First-principles data

Calculations on Y₆TaO₁₂ [R3̄] with DFT (r2SCAN) yield a G-modulus of 78.7 GPa, a Young modulus of 203 GPa, a ν of 0.29, a volumetric mass density of 5.85 g/cm3, a modulus of hydrostatic compression of 163 GPa and an A_U of 0.06.
With DFT (r2SCAN), we obtain for SrB2S4 [P21/c] a G-modulus of 28 GPa and a Young modulus of 71 GPa.
With DFT (r2SCAN), we obtain for Rb3IrH6 [Fm-3m] a G-modulus of 15.8 GPa, a Young modulus of 39.6 GPa, a ν of 0.25, a volumetric mass density of 4.62 g/cm3, a modulus of hydrostatic compression of 26.6 GPa and an A_U of 0.23.
With DFT (r2SCAN), we obtain for ZrMnB₄ [Pbam] a G-modulus of 205 GPa, a Young modulus of 474 GPa, a ν of 0.15, a volumetric mass density of 5.86 g/cm3, a modulus of hydrostatic compression of 227 GPa and an A_U of 0.10.